{"compound": "hexagonal intermetallic Y3PtGa3Sn2", "space_group": "P-62m", "method": "r²SCAN", "ρλ product along the least favorable axis [×10⁻¹⁶ Ω m²]": 20.9}
{"compound": "hexagonal vanadium(II) sulfide", "space_group": "P6_3/mmc", "method": "Boltzmann equation in the hybrid HSE06", "remark": "without scattering by spins", "ratio of maximum to minimum directional lattice thermal conductivity at 300 K from the Boltzmann transport equation with HSE06": 1.13, "smallest eigenvalue of κ_lat (HSE06, phonon BTE, T = 300 K) [W/mK]": 24.04, "Tr(κ_ph)/3 at 300 K at the HSE06 level [W/mK]": 25.1}
{"compound": "Pd4CuAg3", "space_group": "I4/mmm", "method": "r²SCAN", "unscreened plasma frequency [eV]": 6.65, "rms Fermi velocity ⟨v_F²⟩^(1/2) [×10⁵ m/s]": 8.29, "λ × ρ_0 [×10⁻¹⁶ Ω m²]": 9.99, "minimum plasma frequency [eV]": 6.44, "largest principal plasma frequency [eV]": 6.76, "product of resistivity and electron mean free path along the most favourable axis [×10⁻¹⁶ Ω m²]": 9.33}
{"compound": "orthorhombic CaBr2(110)/rhombohedral Al2O3(11-23) interface", "method": "r2SCAN+rVV10", "work of separation W_sep [J m⁻²]": 1.13, "shortest distance across the interface [Å]": 2.25, "dipole potential step across the interface [eV]": 1.49}
{"compound": "amorphous Ga0.95Zn0.05O1.475", "method": "r2SCAN with HSE06's shift", "remark": "a learned potential made the glass", "n at 633 nm": 1.897}
{"compound": "triclinic Tl3SbS4", "space_group": "P-1", "method": "r2SCAN+SOC", "VB spin splitting [meV]": 0.00, "linear spin-splitting coefficient for holes [eV Å]": 0.00, "conduction-band spin splitting [meV]": 0.00, "conduction-band spin-splitting constant α [eV Å]": 0.00}
{"compound": "rhombohedral Ga3O3(PO4)", "space_group": "R3m", "system": "electrons in the conduction band", "method": "HSE06+SOC", "S (300 K, doping 1e+18 cm⁻³) [μV/K]": -362, "S (300 K, doping 1e+19 cm⁻³) [μV/K]": -176, "S (300 K, doping 1e+20 cm⁻³) [μV/K]": -51}
{"compound": "tetragonal intermetallic ZrTi3Ru2", "space_group": "P4/mmm", "method": "r²SCAN", "wavelength at the reflectance minimum [nm]": 490, "reflectance at the local minimum of the reflection spectrum [%]": 54}
{"compound": "hexagonal erbium trihydroxide", "space_group": "P6_3/m", "method": "r²SCAN", "shear modulus G [GPa]": 38.5, "elastic modulus (E) [GPa]": 101, "lateral contraction ratio ν": 0.31, "D_calc [g cm⁻³]": 6.24, "bulk modulus under hydrostatic loading [GPa]": 85.5, "universal elastic anisotropy index": 0.20, "observed": "density = 6.15 g/cm³ (single crystal, X-ray)"}
{"compound": "Zn3Mn9O16", "space_group": "P-4m2", "system": "at 600 K", "method": "r2SCAN+U", "frequency at which the normalised accumulated lattice thermal conductivity for 100 nm crystallites reaches 50% [cm^-1]": 87, "frequency at which the normalised accumulated lattice thermal conductivity for 100 nm crystallites reaches 90% [cm^-1]": 336}
{"compound": "α-aluminum(III) oxide", "space_group": "R-3c", "system": "La_Al–Si_Al complex", "method": "r²SCAN", "remark": "some electrons of La_Al–Si_Al(-3) may be the host's own", "(−/3−) defect level above the top of the valence band [eV]": 6.73}
{"compound": "cubic NiRhF6 (nickel rhodium fluoride)", "space_group": "Fm-3m", "method": "r2SCAN+U", "shortest Rh–F distance [Å]": 1.91, "shortest Ni–F distance [Å]": 1.98}